Computed values

| crystal | space group | case | method | remark | result |
|---|---|---|---|---|---|
| Sc<sub>2</sub>WO<sub>6</sub> | P4<sub>2</sub>/mnm | N substitutional on O (N<sub>O</sub>), 8j site at (0.31, 0.31, 0.35) | r2SCAN with HSE06 band edges | - | E(0/-) - E<sub>VBM</sub> 1.22 eV; E<sub>CBM</sub> - E(0/-) 2.71 eV |
| Pd<sub>7</sub>Co | I4/mmm | - | DFT-PBEsol | not the ground state | density of states within about 0.4 eV of the Fermi energy 1.617 states/eV per atom; max. atomic spin moment m<sub>s</sub> 2.131 μ_B; highest Γ-point phonon frequency of the simulation cell 252.9 cm-1 |